First-principles data

Task: estimate the r2SCAN result for ordered Ga0.5Al0.5 in P-1, triclinic.
Answer: nearest-neighbour bond length d(Ga–Al) 2.80 angstrom

Task: estimate the HSE06 result for a film of InGaP2(100) [zincblende (110)] on CuGaSe2(110) (remark: not checked against measurements).
Answer: valence band offset Ev(InGaP2) − Ev(CuGaSe2) -0.09 eV and conduction band offset Ec(InGaP2) − Ec(CuGaSe2) 0.34 eV

Q: What does r2SCAN give for Lu3RuO7 in Amm2?
A: The ratio of bulk to shear moduli (K/G) is 1.75, the vl is 5.38 km s⁻¹, the S-wave velocity VS is 3.07 km s⁻¹, the average sound velocity is 3.41 km s⁻¹, the Debye temperature θD is 440 K and the glass limit of κ_lat is 1.2 W m-1 K-1.

Task: estimate the r2SCAN result for the Sc-Ta-Rh compound ScTaRh6 in Fm-3m, cubic.
Answer: mean Bader atomic volume of scandium 9.1 Å³, mean Bader atomic volume of tantalum 12.4 Å³ and mean Bader atomic volume of rhodium 15.8 Å³

Task: estimate the MS-B86bl result for A15 V3Au (+2% uniaxial strain along [110]).
Answer: DOS within ~0.2 eV of EF 1.608 states/eV per atom

Task: estimate the r2SCAN result for ordered W0.25Mo0.75 in P4/mmm, tetragonal.
Answer: average Bader charge of W -0.10 e and average Bader charge of Mo 0.03 e

Q: What does r2SCAN-L give for the Rh-Ag-Ir compound RhAgIr6 in P4/mmm, tetragonal?
A: The heat of formation is 0.2 eV per atom.

Q: What does r2SCAN+rVV10 give for C2H7IN6 in Pna21, orthorhombic?
A: The nearest-neighbour bond length d(H–N) is 1.02 angstrom, the nearest-neighbour bond length d(C–H) is 1.09 angstrom, the NN N–N separation is 1.27 angstrom, the nearest-neighbour bond length d(C–N) is 1.31 angstrom and the nearest-neighbour bond length d(H–I) is 2.51 angstrom.